At the r2SCAN level, tetragonal SrTiO3 (I4/mcm) shows a shortest Ti–O bond length of 1.96 angstrom and a shortest Sr–O bond length of 2.67 angstrom.
At the r2SCAN level, Tl2SrF8 (C2/m) shows a shortest Tl–F bond length of 2.24 angstrom and a shortest Sr–F bond length of 2.52 angstrom.
At the r2SCAN level, Mg6AuBi2 (P-62m) shows a shortest Mg–Au bond length of 2.76 angstrom and a shortest Mg–Bi bond length of 2.98 angstrom.
According to r2SCAN, ordered BaMg₀.₅Zn₁.₅Ge₂ (P4̄m2, no. 115) has a shortest Zn–Ge bond length of 2.57 angstrom, a shortest Mg–Ge bond length of 2.71 angstrom and a shortest Ba–Zn bond length of 3.44 angstrom.
At the r2SCAN+rVV10 level, NiIn₂Te₄ (P1, no. 1) shows a shortest Ni–Te bond length of 2.54 angstrom and a shortest In–Te bond length of 2.80 angstrom.
According to r2SCAN, Cu₃AsSe₄ (P4̄3m, no. 215) has a shortest Cu–Se bond length of 2.38 angstrom and a shortest As–Se bond length of 2.48 angstrom.
According to r2SCAN, FeRh3 (Cmmm) has a shortest Fe–Rh bond length of 2.66 angstrom and a first-neighbor distance r(Rh–Rh) of 2.66 angstrom.
According to r2SCAN+rVV10, Li₃Tl₂I₅ (C2/m, no. 12) has a shortest Li–I bond length of 2.71 angstrom and a shortest Tl–I bond length of 3.51 angstrom.
According to r2SCAN+rVV10, GaBi (P2₁/m, no. 11) has a first-neighbor distance r(Ga–Ga) of 2.75 angstrom and a shortest Ga–Bi bond length of 3.00 angstrom.
At the r2SCAN level, Sr₂Ag₄In₅ (Fmmm, no. 69) shows a shortest Ag–In bond length of 2.79 angstrom, a first-neighbor distance r(In–In) of 3.00 angstrom and a shortest Sr–Ag bond length of 3.41 angstrom.
According to r2SCAN, La₂Pt₄InSn₃ (P4̄m2, no. 115) has a shortest Pt–Sn bond length of 2.60 angstrom, a shortest Pt–In bond length of 2.70 angstrom and a shortest La–Sn bond length of 3.49 angstrom.
According to r2SCAN+rVV10, La₅Y₃Se₈ (R3̄m, no. 166) has a shortest Y–Se bond length of 2.90 angstrom and a shortest La–Se bond length of 2.98 angstrom.
At the r2SCAN level, KGeIO₆ (P312, no. 149) shows a shortest I–O bond length of 1.89 angstrom, a shortest Ge–O bond length of 1.90 angstrom and a shortest K–O bond length of 2.74 angstrom.
According to r2SCAN, Ti₂NbV₂B₆ (Cmmm, no. 65) has a first-neighbor distance r(B–B) of 1.79 angstrom, a shortest V–B bond length of 2.24 angstrom, a shortest Ti–B bond length of 2.32 angstrom and a shortest Nb–B bond length of 2.39 angstrom.
According to r2SCAN+U, FrFeVF₆ (Imma, no. 74) has a shortest V–F bond length of 1.92 angstrom, a shortest Fe–F bond length of 2.00 angstrom and a shortest Fr–F bond length of 3.21 angstrom.
At the r2SCAN+rVV10 level, Sn₇F₁₆ (C2/c, no. 15) shows a shortest Sn–F bond length of 1.97 angstrom.
At the r2SCAN level, HfGeS (I4/mmm, no. 139) shows a first-neighbor distance r(Ge–Ge) of 2.56 angstrom and a shortest Hf–S bond length of 2.70 angstrom.
According to r2SCAN+U, AcUHfO₆ (P3̄1c, no. 163) has a shortest Hf–O bond length of 2.09 angstrom, a shortest U–O bond length of 2.16 angstrom and a shortest Ac–O bond length of 2.56 angstrom.
According to r2SCAN+rVV10, C₁₀H₁₀Br₄I₂N₂O₂U (P1̄, no. 2) has a shortest U–Br bond length of 2.83 angstrom.
At the r2SCAN level, Sc₈RuGa₂ (C2/m, no. 12) shows a shortest Sc–Ru bond length of 2.58 angstrom and a shortest Sc–Ga bond length of 2.80 angstrom.
At the r2SCAN level, Nb₄ZnSi (P4/mcc, no. 124) shows a first-neighbor distance r(Si–Si) of 2.56 angstrom, a first-neighbor distance r(Zn–Zn) of 2.56 angstrom and a shortest Nb–Si bond length of 2.64 angstrom.
According to r2SCAN+U+rVV10, CsFeSbCl₆ (C2, no. 5) has a shortest Fe–Cl bond length of 2.48 angstrom, a shortest Sb–Cl bond length of 2.62 angstrom and a shortest Cs–Cl bond length of 3.43 angstrom.
At the r2SCAN level, HfVSi (Pnma, no. 62) shows a shortest V–Si bond length of 2.48 angstrom and a shortest Hf–Si bond length of 2.70 angstrom.
At the r2SCAN level, Rb₄PtO₄ (I4/m, no. 87) shows a shortest Pt–O bond length of 1.95 angstrom and a shortest Rb–O bond length of 2.71 angstrom.
According to r2SCAN+rVV10, C₈H₆AgN₃ (P2₁/c, no. 14) has a shortest C–H bond length of 1.08 angstrom, a shortest C–N bond length of 1.34 angstrom, a first-neighbor distance r(C–C) of 1.38 angstrom and a shortest Ag–N bond length of 2.14 angstrom.
At the r2SCAN level, Sc₃NiGa₂Al₃ (P6̄2m, no. 189) shows a shortest Ni–Al bond length of 2.54 angstrom, a shortest Ga–Al bond length of 2.60 angstrom and a shortest Sc–Ni bond length of 2.72 angstrom.
According to r2SCAN+rVV10, CdF2·2H2O (C2/m) has a shortest O–H bond length of 0.98 angstrom, a shortest H–F bond length of 1.68 angstrom and a shortest Cd–O bond length of 2.22 angstrom.
At the r2SCAN level, BaMg₂H₆ (P4/mmm, no. 123) shows a shortest Mg–H bond length of 1.80 angstrom and a shortest Ba–H bond length of 2.69 angstrom.
According to r2SCAN, Li₂(BF₄)F (I4₁/amd, no. 141) has a shortest B–F bond length of 1.40 angstrom and a shortest Li–F bond length of 1.97 angstrom.
At the r2SCAN level, TiZn₃Ga₃ (R3̄m, no. 166) shows a first-neighbor distance r(Ga–Ga) of 2.68 angstrom, a shortest Ti–Ga bond length of 2.68 angstrom and a first-neighbor distance r(Zn–Zn) of 2.68 angstrom.
At the r2SCAN+rVV10 level, C₇H₅Br₂O₂Re (P2₁/m, no. 11) shows a shortest H–C bond length of 1.08 angstrom, a shortest C–O bond length of 1.15 angstrom, a shortest Re–C bond length of 1.91 angstrom and a shortest Re–Br bond length of 2.60 angstrom.
According to r2SCAN, RbBiF₆ (R3̄, no. 148) has a shortest Bi–F bond length of 2.01 angstrom and a shortest Rb–F bond length of 2.95 angstrom.